DFT results

Fe5Nb2TaB2 (P4/mbm, #127); r2SCAN; bulk resistivity times mean free path along the axis where the product is largest 63.9 ×10⁻¹⁶ Ω m²; transport spin polarization 10 %
WTa4Se10 (Cm, #8); r2SCAN+rVV10; bulk resistivity times mean free path along the axis where the product is largest 139 ×10⁻¹⁶ Ω m²; transport spin polarization 61 %
Pt2IrRh (I-4m2, #119); r2SCAN; bulk resistivity times mean free path along the axis where the product is largest 7.40 ×10⁻¹⁶ Ω m²
Al3BaGe2 (C2/m, #12); r2SCAN; bulk resistivity times mean free path along the axis where the product is largest 126 ×10⁻¹⁶ Ω m²
ThCoGa4 (Cmcm); r2SCAN; bulk resistivity times mean free path along the axis where the product is largest 30.6 ×10⁻¹⁶ Ω m²
Au2CuPt (R3m, #160); r2SCAN; bulk resistivity times mean free path along the axis where the product is largest 12.8 ×10⁻¹⁶ Ω m²
SnPt9Ti2 (P4/mmm, #123); r2SCAN; bulk resistivity times mean free path along the axis where the product is largest 52.8 ×10⁻¹⁶ Ω m²
CaScMg2Au4 (R-3m); r2SCAN; bulk resistivity times mean free path along the axis where the product is largest 14.8 ×10⁻¹⁶ Ω m²
Mo3V4Ti (P4/mmm, #123); r2SCAN; bulk resistivity times mean free path along the axis where the product is largest 6.72 ×10⁻¹⁶ Ω m²; transport spin polarization 10 %
CuMgBaAs2 (I-4m2, #119); r2SCAN; bulk resistivity times mean free path along the axis where the product is largest 23.7 ×10⁻¹⁶ Ω m²
Y2CuZn3 (Pmm2); r2SCAN; bulk resistivity times mean free path along the axis where the product is largest 15.0 ×10⁻¹⁶ Ω m²
Zn4Pd8Sr (I4/mmm, #139); r2SCAN; bulk resistivity times mean free path along the axis where the product is largest 17.2 ×10⁻¹⁶ Ω m²
YHfP2 (R-3m); r2SCAN; bulk resistivity times mean free path along the axis where the product is largest 15.0 ×10⁻¹⁶ Ω m²
BiRh3Ca2 (R-3m, #166); r2SCAN; bulk resistivity times mean free path along the axis where the product is largest 20.8 ×10⁻¹⁶ Ω m²
PtRh4V5 (P4/mmm, #123); r2SCAN; bulk resistivity times mean free path along the axis where the product is largest 10.7 ×10⁻¹⁶ Ω m²
Al10Ru2Yb (Cmcm, #63); r2SCAN; bulk resistivity times mean free path along the axis where the product is largest 39.8 ×10⁻¹⁶ Ω m²
NiCaGe3 (Cmmm, #65); r2SCAN; bulk resistivity times mean free path along the axis where the product is largest 45.1 ×10⁻¹⁶ Ω m²
Pt3Ni4 (Immm, #71); r2SCAN; bulk resistivity times mean free path along the axis where the product is largest 9.47 ×10⁻¹⁶ Ω m²; transport spin polarization 22 %
RuCoY (Imma, #74); r2SCAN; bulk resistivity times mean free path along the axis where the product is largest 21.8 ×10⁻¹⁶ Ω m²
AlCuLa4 (P21/m, #11); r2SCAN; bulk resistivity times mean free path along the axis where the product is largest 27.9 ×10⁻¹⁶ Ω m²
CuHf4C3 (P63/mmc, #194); r2SCAN; bulk resistivity times mean free path along the axis where the product is largest 25.0 ×10⁻¹⁶ Ω m²
Au4Er (I4/m, #87); r2SCAN; bulk resistivity times mean free path along the axis where the product is largest 17.6 ×10⁻¹⁶ Ω m²
Cu3SeS2 (Cmcm); r2SCAN; bulk resistivity times mean free path along the axis where the product is largest 156 ×10⁻¹⁶ Ω m²
GaZnCu3 (Cmcm, #63); r2SCAN; bulk resistivity times mean free path along the axis where the product is largest 10.0 ×10⁻¹⁶ Ω m²
Al4Co5Sc (P4/mmm, #123); r2SCAN; bulk resistivity times mean free path along the axis where the product is largest 25.8 ×10⁻¹⁶ Ω m²
SnAg2LaSe4 (P2/m, #10); r2SCAN+rVV10; bulk resistivity times mean free path along the axis where the product is largest 53.0 ×10⁻¹⁶ Ω m²
Hf4InGe7 (I-4m2); r2SCAN; bulk resistivity times mean free path along the axis where the product is largest 74.5 ×10⁻¹⁶ Ω m²
Nb4SiC2 (Cmcm, #63); r2SCAN; bulk resistivity times mean free path along the axis where the product is largest 26.2 ×10⁻¹⁶ Ω m²
Pt2PdRuLa6 (R3, #146); r2SCAN; bulk resistivity times mean free path along the axis where the product is largest 35.1 ×10⁻¹⁶ Ω m²
Pd3AuSn (C2/c); r2SCAN; bulk resistivity times mean free path along the axis where the product is largest 13.8 ×10⁻¹⁶ Ω m²
SnMg2LaGe (I4mm, #107); r2SCAN; bulk resistivity times mean free path along the axis where the product is largest 25.3 ×10⁻¹⁶ Ω m²
Cu6GaGe (P-6m2); r2SCAN; bulk resistivity times mean free path along the axis where the product is largest 9.29 ×10⁻¹⁶ Ω m²